DFT results

ordered Hf0.75Ti0.25O2 (No. 38) was studied in SevenNet-0 (machine-learned potential), where its unit cell volume equals 264.8 Å³, its number of atoms in the cell equals 24 and its volume per atom equals 11.03 Å³.

TiSi2 (No. 225) was studied in r2SCAN meta-GGA, where its unit cell volume (Z = 4) equals 208.2 Å³.

HgPtSe3 (No. 163) was studied in r2SCAN+rVV10, where its unit cell volume equals 462.0 Å³ and its number of formula units Z equals 4.

Within DFT (PBEsol), Ta3Sb (No. 223) is found to have a unit cell volume of 144.0 Å³ and a number of atoms in the cell of 8.

TlSr2TaO6 (No. 12) was studied in r2SCANh, where its unit cell volume equals 278.2 Å³ and its number of atoms in the cell equals 20.

Within r2SCAN meta-GGA, CuSeO3 (No. 11) (remark: doubtful) is found to have a unit cell volume (20 atoms) of 229.9 Å³.

Ta3TiC4 (Pm-3m) was studied in r2SCAN meta-GGA, where its unit cell volume (Z = 1) equals 87.09 Å³.

LiB4Se3 (R-3) was studied in r2SCAN meta-GGA, where its unit cell volume (hexagonal axes, 48 atoms) equals 796.8 Å³ and its volume per atom equals 16.60 Å³.